PBEsol predicts that HfZr$_{3}$Pd$_{2}$ (P4mm, No. 99) has an elastic constant C$_{33}$ of 165.3 GPa, an elastic constant C$_{44}$ of 70.32 GPa, a ν$_{VRH}$ of 0.326, a longitudinal acoustic velocity (polycrystalline average) of 4.708 km s⁻¹, a transverse acoustic velocity v$_{T}$ in polycrystalline form of 2.394 km s⁻¹ and an elastic Debye temperature θ$_{D}$ of 298.1 K.